Simulation summary

DFT (r2SCAN) predicts that monoclinic Cr₃GaN (P2₁/m, #11) has a magnetic moment of 0.00 μB per formula unit.
DFT-PBE gives orthorhombic BVW (Cmcm, #63) a magnetic moment of 0.00 μB per formula unit.
r2SCAN+U predicts that monoclinic FeInO₄Zn (P2₁/c, #14) has a magnetic moment of 0.00 μB per formula unit.
r2SCAN+U gives monoclinic AgCoF₃ (P2₁/m, #11) a magnetic moment of 0.00 μB per formula unit.
r2SCAN+rVV10 predicts that triclinic F₁₂H₁₂HfO₄Ru (P-1, #2) (remark: the magnetic order is undecided) has a magnetic moment of 2.00 μB per formula unit.
DFT (r2SCAN) gives Ta2Cu2In (P4/nmm) a magnetic moment of 0.00 μB per formula unit.
DFT (r2SCAN) predicts that triclinic N₇Ti₉ (P-1, #2) has a magnetic moment of 0.00 μB per formula unit.
RPBE gives tetragonal C₂Co₃Li₂Ni₃ (P-4m2, #115) (remark: another spin order may be lower) a magnetic moment of 1.44 μB per formula unit.
DFT (r2SCAN) gives β-lithium nitride a magnetic moment of 0.00 μB per formula unit.
DFT (r2SCAN) gives orthorhombic Co₃Ni (Pmmn, #59) a magnetic moment of 5.99 μB per formula unit.
DFT (r2SCAN) predicts that AlSiSe3 (R-3) has a magnetic moment of 0.00 μB per formula unit.
rev-vdW-DF2 predicts that monoclinic CuHgO₆Se₂ (P2₁/c, #14) (remark: in its own antiferromagnetic order) has a magnetic moment of 0.00 μB per formula unit.